DFT results

* LiTlS (P4/nmm, #129), thallium on the sulfur site (Tl_S): r2SCAN+rVV10 with HSE06 band edges (remark: further charges may be stable) zero-phonon line for hole capture in charge state +2 0.93 eV, relaxation energy for hole capture in charge state +2 0.31 eV, avg. phonon energy (h⁺ capture at q = +2) 26 meV, crossing-point barrier for nonradiative multiphonon hole capture by the center in charge state +2 0.30 eV, luminescence peak if a centre of charge +2 captures a hole radiatively 0.61 eV, emission bandwidth at 300 K for hole capture by a center of charge +2 0.31 eV